PdZrF$_{6}$ (palladium zirconium fluoride) [P-31c, no. 163] was studied in r²SCAN, where its Neel temperature equals 15 K, its mean field temperature equals 20 K, its Curie Weiss temperature equals -25 K, its magnon bandwidth equals 5.6 meV, its fastest magnon speed equals 4.0 km/s and its slowest magnon speed equals 3.3 km/s.
Experiment gives ZnCO3 (R-3c) a = 4.653 Å (smithsonite). Within revPBE+D3, smithsonite (ZnCO3) [R-3c] is found to have a lattice constant a of 4.710 Å and a lattice constant c of 15.072 Å.
Within r²SCAN, the Mg-Ag-Ga compound MgAg$_{4}$Ga$_{3}$ [C2/m, no. 12] is found to have a resistivity times mean free path along worst axis of 14.0 ×10⁻¹⁶ Ω m².
the W-Nb compound W$_{2}$Nb [Cmmm, no. 65] was studied in HSE06, where its lowest optical phonon at the zone centre (negative if imaginary) equals 122.7 cm⁻¹.
Within LDA, a sheet of HfZrTaSe$_{6}$ (hafnium zirconium tantalum selenide) is found to have a density of states within about 0.4 eV of the Fermi level of 0.360 states/eV per atom.
the Rh-Ir compound RhIr$_{2}$ [Immm, no. 71] was studied in r²SCAN, where its elastic constant (C11) equals 661 GPa, its elastic constant (C12) equals 239 GPa, its elastic constant (C13) equals 152 GPa, its elastic constant (C22) equals 574 GPa, its elastic constant (C23) equals 232 GPa and its elastic constant (C33) equals 655 GPa.
Ca$_{2}$AgZn$_{4}$Ge$_{3}$ (calcium silver zinc germanide) [P-4m2, no. 115] was studied in r²SCAN, where its states at the Fermi level equals 0.25 per eV per atom.
MnVO$_{3}$ (manganese vanadium oxide) [Cmcm, no. 63] was studied in r²SCAN+U, where its formation energy equals -2.33 eV per atom.
Within r²SCAN+U and HSE06, FeRhTeO$_{6}$ [P4$_{2}$nm, no. 102] is found to have an elastic constant (C11) of 263 GPa, an elastic constant (C12) of 200 GPa, an elastic constant (C13) of 156 GPa, an elastic constant (C33) of 450 GPa, an elastic constant (C44) of 99.6 GPa and an elastic constant (C66) of 202 GPa.
Within HSE06, a (110) slab of MgLa$_{2}$O$_{4}$ (magnesium lanthanum oxide) [Cmce, no. 64] (12.5 Å thick) is found to have a surface electron affinity of 1.13 eV.
Within r²SCAN, Sr2PdRhN2 [Pmmm] is found to have a unscreened plasma energy of free electrons of 4.74 eV, a least unscreened plasma energy over polarisations of 1.36 eV, a lowest plasmon of 11.89 eV, a sunlight absorbed by an opaque piece of 49 %, a daylight through a 10 nm film of 66 % and a width of hyperbolic range of 1.29 eV.
Within r²SCAN+rVV10, K$_{3}$BiTe$_{3}$ (potassium bismuth telluride) [P2$_{1}$3, no. 198] is found to have a mean Bader basin volume (K) of 22.8 Å³, a mean Bader basin volume (Bi) of 36.1 Å³ and a mean Bader basin volume (Te) of 55.5 Å³.
A $\mathrm{Va_{Cd}}$ center in ordered CdTe$_{0.875}$Se$_{0.125}$ [F-43m, no. 216] (crystallographic site 16e at (0.62, 0.62, 0.62), synthesis conditions most favoring the defect) was studied in r²SCAN+rVV10 with HSE06 band edges, where its formation energy with Fermi level in mid gap equals 1.31 eV.
Within HSE06 + SOC, SrSnOTe [Pnma] is found to have a undoped Seebeck coefficient with scattering by density of states (900 K) of 606 μV/K.
Within HSE06, Tl$_{2}$BeSnF$_{6}$ (thallium beryllium tin fluoride) [P1, no. 1] is found to have a calculated band gap of 4.12 eV.
CaCu$_{4}$P$_{2}$ (calcium copper phosphide) [R-3m, no. 166] (-0.5% (0001) biaxial strain) was studied in PET-OMAD-S (machine-learned potential), where its energy relative to the unstrained cell equals 0.579 meV/atom and its mean in-plane stress, positive in tension equals -1.300 GPa.